Task: estimate the DFT (r2SCAN) result for orthorhombic MgSn2O3 (Pnma) (at 300 kelvin).
Answer: median v_g of heat-carrying phonons along the direction of lowest κ 1.6 km/s and median heat-carrier lifetime in the least thermally conductive direction 16 ps

Q: What does r2SCAN+rVV10 give for trigonal GaGeAsSe (P3m1) (at 300 kelvin)?
A: The median speed of heat-carrying phonons along the highest-κ direction is 1.9 km/s and the median relaxation time τ of the heat carriers in the direction of maximum thermal conductivity is 40 ps.

Q: What does r2SCAN+rVV10 give for orthorhombic HfGeS4 (Cmc2_1) (at 300 kelvin)?
A: The median v_g of heat-carrying phonons along the direction of lowest κ is 1.2 km/s and the median heat-carrier lifetime in the least thermally conductive direction is 78 ps.

Q: What does r2SCAN+U give for BaNi2V2O8 (R-3) (at 300 K)?
A: The median v_g of heat-carrying phonons along the direction of lowest κ is 1.9 km/s and the median heat-carrier lifetime in the least thermally conductive direction is 11 ps.

Task: estimate the DFT (r2SCAN) result for Cu2(PO4)(OH) (P21/c) (at 300 K).
Answer: median speed of heat-carrying phonons 2.2 km/s

Task: estimate the r2SCAN+rVV10 result for monoclinic Na2Ca3Br8 (C2/m) (at 300 kelvin).
Answer: median speed of heat-carrying phonons along the highest-κ direction 1.1 km/s and median relaxation time τ of the heat carriers in the direction of maximum thermal conductivity 5.9 ps

Task: estimate the r2SCAN+U result for NiAu2GaO6 (C2/c) (at 300 K).
Answer: median speed of heat-carrying phonons along the highest-κ direction 2.2 km/s and median relaxation time τ of the heat carriers in the direction of maximum thermal conductivity 20 ps

Task: estimate the DFT (r2SCAN) result for monoclinic mercury tungstate (C2/c) (at 600 kelvin).
Answer: median v_g of heat-carrying phonons along the direction of lowest κ 1.1 km/s and median heat-carrier lifetime in the least thermally conductive direction 4.2 ps